Within r2SCAN+rVV10, Ba1 Pd1 Sr1 (P3m1) is found to have a NN Sr–Pd separation of 3.05 Å and a NN Ba–Pd separation of 3.11 Å.
Within r2SCAN, Sc3Se2S2 (C2/m) is found to have a NN Sc–S separation of 2.61 Å and a NN Sc–Se separation of 2.67 Å.
Within r2SCAN, Ag1 Au1 Ba6 Rh1 (P$\bar{3}$1c) is found to have a NN Ba–Rh separation of 3.07 Å, a NN Ba–Au separation of 3.27 Å and a NN Ba–Ag separation of 3.43 Å.
Within r2SCAN+rVV10, Cs1 Pd1 S1 (C2/m) is found to have a NN Pd–S separation of 2.31 Å and a NN Cs–Pd separation of 3.41 Å.
Within r2SCAN, Au1 C1 Ta2 (R$\bar{3}$m) is found to have a NN Ta–C separation of 2.17 Å and a NN Ta–Au separation of 2.90 Å.
Within r2SCAN+rVV10, As4 Cd5 Rb2 (Cmcm) is found to have a NN Cd–As separation of 2.62 Å and a NN Rb–As separation of 3.55 Å.
Within r2SCAN, Au1 Ba6 Pd1 Pt2 (R3) is found to have a NN Ba–Pt separation of 3.16 Å, a NN Ba–Pd separation of 3.19 Å and a NN Ba–Au separation of 3.30 Å.
Na1 O6 Pu1 Ra2 (Fm$\bar{3}$m) was studied in r2SCAN, where its NN Pu–O separation equals 2.00 Å, its NN Na–O separation equals 2.33 Å and its NN Ra–O separation equals 3.06 Å.
Within r2SCAN, Pt3CrO8 (P63mc) is found to have a NN Cr–O separation of 1.93 Å and a NN Pt–O separation of 2.00 Å.
Al3 Cu1 Si2 Y3 (P$\bar{6}$2m) was studied in r2SCAN, where its NN Cu–Al separation equals 2.64 Å, its NN Al–Si separation equals 2.71 Å and its NN Y–Cu separation equals 2.80 Å.
Cs4 Mg2 Pb1 Sn1 (Amm2) was studied in r2SCAN, where its NN Mg–Sn separation equals 2.79 Å, its NN Mg–Pb separation equals 2.83 Å and its nearest-neighbour Cs–Cs distance equals 4.08 Å.
Cs2MnAuSe4 (Amm2) was studied in r2SCAN+rVV10, where its NN Mn–Se separation equals 2.42 Å, its NN Au–Se separation equals 2.48 Å and its NN Cs–Se separation equals 3.55 Å.